Calculated properties

r2SCAN+U gives a neutral O-site vacancy (V_O) in InMoO4 (space group Cmmm, No. 65) (site 4i at 0 0.32 0, O-rich) a variation of the total magnetic moment of 2 Bohr magnetons.
r²SCAN predicts that a neutral Zr-site vacancy (V_Zr) in scheelite GeO4Zr (Zr-rich) has a variation of the total magnetic moment of 0.0 Bohr magnetons.
r²SCAN gives a neutral Zr-site vacancy (V_Zr) in Nb3O6Zr (space group R-3, No. 148) (Zr-rich) a variation of the total magnetic moment of 0.0 Bohr magnetons.
r2SCAN+U predicts that a neutral vanadium-site vacancy (v_V) in high-pressure O9P2V2 (V-rich) has a variation of the total magnetic moment of 1 Bohr magnetons.
r2SCAN+rVV10 gives a neutral Zr-site vacancy (V_Zr) in S3Zr (space group Cmcm, No. 63) (Zr-rich) (remark: ends as S on Zr's site beside a vacancy of S) a variation of the total magnetic moment of 0.0 Bohr magnetons.
r2SCAN+U predicts that a neutral B-site vacancy (V_B) in BMnO3 (space group C2/c, No. 15) (B-rich) has a variation of the total magnetic moment of -3 Bohr magnetons.
r²SCAN predicts that a neutral Ge-site vacancy (V_Ge) in chalcopyrite CdGeP2 (Ge-rich) (remark: ends as P on Ge's site beside a vacancy of P) has a variation of the total magnetic moment of 0.0 Bohr magnetons.
r2SCAN+U gives a neutral Cr vacancy in Cr3(PO4)2 (space group P21/c) (site 2a at 0 0 0, Cr-rich) a variation of the total magnetic moment of 2 Bohr magnetons.
r²SCAN gives a neutral Si-site vacancy (V_Si) in BaO7Si2Zn2 (space group Cmcm, No. 63) (Si-rich) a variation of the total magnetic moment of 0.0 Bohr magnetons.
r²SCAN predicts that a neutral Se-site vacancy (V_Se) in O5Sc2Se (space group P21/c, No. 14) (Se-rich) has a variation of the total magnetic moment of 0.0 Bohr magnetons.
r2SCAN+U gives a neutral Ba-site vacancy (V_Ba) in BaMn2O9P2 (space group C2, No. 5) (Ba-rich) a variation of the total magnetic moment of -2 Bohr magnetons.
r²SCAN gives a neutral Ga-site vacancy (V_Ga) in AgGaO2 (space group Pna21, No. 33) (Ga-rich) (remark: ends as Ag on Ga's site beside a vacancy of Ag) a variation of the total magnetic moment of 1 Bohr magnetons.